First-principles data

Formula  Functional  Remark  Result
L12 Ni3Si(100) on top of tetragonal Cr5B3(001)  r2SCAN+rVV10  -  work of separation per unit area 6.58 J m-2; minimum distance across the interface d_min 2.05 Å; ΔΦ (film relative to the substrate) 0.140 eV
tetragonal YSi2(001) on top of cubic ZnS(110)  r2SCAN+rVV10  this method failed a lab check: work of separation  work of separation per unit area 0.530 J m-2
hexagonal WSe2(0001) on top of orthorhombic SnS(100)  r2SCAN+rVV10  -  work of separation per unit area 0.372 J m-2; minimum distance across the interface d_min 3.46 Å; interface dipole barrier 0.0555 eV
P63mc MgTe(10-10) on P-3m1 SrMg2N2(10-11)  r2SCAN+rVV10  -  work of separation per unit area 0.63 J m-2; minimum distance across the interface d_min 2.07 Å; interface dipole barrier 1.67 eV
Li(110) bonded to Sr-terminated SrZrO3(101)  r2SCAN+rVV10  this method failed a lab check: a work of adhesion's change between two substrates  interface separation energy 0.950 J m-2; work of adhesion (lesser of the work of separation and twice the metal surface energy) 0.951 J m-2; contact angle θ 42.7 °
P4/mmm BaNb4O6(001) on F-43m CdSe(110)  r2SCAN+rVV10  this method failed a lab check: work of separation  work of separation per unit area 0.643 J m-2
Pm-3m ZrRu(111) on I4/mmm MoSi2(110)  r2SCAN+rVV10  -  work of separation per unit area 4.74 J m-2; minimum distance across the interface d_min 2.35 Å; ΔΦ (film relative to the substrate) -0.10 eV
Mn5Si3-type Y5Si3(0001) on top of rhombohedral KLaS2(0001)  r2SCAN+rVV10  this method failed a lab check: work of separation  work of separation per unit area 1.10 J m-2
tetragonal La2O2Te(103) on top of B3 AlSb(110)  r2SCAN+rVV10  -  work of separation per unit area 0.829 J m-2; minimum distance across the interface d_min 1.81 Å; interface dipole barrier -1.92 eV
Im-3m Cs(111) on Pm-3m Ni3Si(111)  r2SCAN+rVV10  -  work of separation per unit area 1.39 J m-2; minimum distance across the interface d_min 3.17 Å; ΔΦ (film relative to the substrate) -3.14 eV
tetragonal SnF4(001) on top of hexagonal LaSeF(10-10)  r2SCAN+rVV10  -  work of separation per unit area 0.589 J m-2; minimum distance across the interface d_min 2.58 Å; interface dipole barrier 1.81 eV
scheelite HfGeO4(001) on top of cubic LiCl(100)  r2SCAN+rVV10  -  work of separation per unit area 1.09 J m-2; minimum distance across the interface d_min 1.91 Å; interface dipole barrier 0.705 eV